Calculated properties

## AlGaAs2(100) [zincblende (110)]/InP(110)
r2SCAN+rVV10 results
ideal work of separation: 1.87 J/m^2
shortest interatomic distance across the interface: 2.37 Å
dipole potential step across the interface: 0.0686 eV

## SrF2(110)/Ca3BiN(110)
r2SCAN+rVV10 results
ideal work of separation: 0.814 J/m^2
shortest interatomic distance across the interface: 2.20 Å
dipole potential step across the interface: -0.792 eV

## BAs(111)B/KTbS2(0001), fit 2
r2SCAN+rVV10 results
ideal work of separation: 0.415 J/m^2
shortest interatomic distance across the interface: 3.30 Å
dipole potential step across the interface: 3.51 eV